Simulation summary

Q: What does r2SCAN+rVV10 give for In2SnS (No. 122)?
A: The phonon mean-free-path at a normalised accumulated thermal conductivity of 0.5 at 300 K (Peierls–Boltzmann equation, r²SCAN) is 84.1 nm and the r2SCAN BTE 4ph share of heat-carrying phonon scattering at T = 300 K is 22.4 %.

Task: estimate the r²SCAN result for YbMg2Bi2 (No. 164).
Answer: phonon mean-free-path at a normalised accumulated thermal conductivity of 0.5 at 300 K (Peierls–Boltzmann equation, r²SCAN) 21.2 nm and four-phonon contribution to the total scattering rate of heat-carrying phonons at 300 K (r2SCAN) 25.1 %

Task: estimate the r2SCAN+rVV10 result for In2SnSe (No. 122).
Answer: phonon mean-free-path at a normalised accumulated thermal conductivity of 0.5 at 300 K (Peierls–Boltzmann equation, r²SCAN) 97.3 nm and r2SCAN BTE 4ph share of heat-carrying phonon scattering at T = 300 K 19.9 %

Q: What does r²SCAN give for BaMn2O4 (No. 11)?
A: The phonon mean-free-path at a normalised accumulated thermal conductivity of 0.5 at 300 K (Peierls–Boltzmann equation, r²SCAN) is 8.6 nm and the r2SCAN BTE 4ph share of heat-carrying phonon scattering at T = 300 K is 11.9 %.

Task: estimate the r2SCAN+rVV10 result for CaNpO4 (No. 12).
Answer: phonon mean-free-path at a normalised accumulated thermal conductivity of 0.5 at 300 K (Peierls–Boltzmann equation, r²SCAN) 26.5 nm and r2SCAN BTE 4ph share of heat-carrying phonon scattering at T = 300 K 3.5 %

Task: estimate the r²SCAN result for Y2GaTe (Cmcm).
Answer: phonon mean-free-path at a normalised accumulated thermal conductivity of 0.5 at 300 K (Peierls–Boltzmann equation, r²SCAN) 23.3 nm and r2SCAN BTE 4ph share of heat-carrying phonon scattering at T = 300 K 13.1 %

Q: What does r2SCAN+rVV10 give for Al8SiO14 (No. 26)?
A: The phonon mean-free-path at a normalised accumulated thermal conductivity of 0.5 at 300 K (Peierls–Boltzmann equation, r²SCAN) is 26.2 nm and the r2SCAN BTE 4ph share of heat-carrying phonon scattering at T = 300 K is 4.3 %.

Q: What does r²SCAN give for CaFeF5 (No. 14)?
A: The phonon mean-free-path at a normalised accumulated thermal conductivity of 0.5 at 300 K (Peierls–Boltzmann equation, r²SCAN) is 7.0 nm and the r2SCAN BTE 4ph share of heat-carrying phonon scattering at T = 300 K is 24.5 %.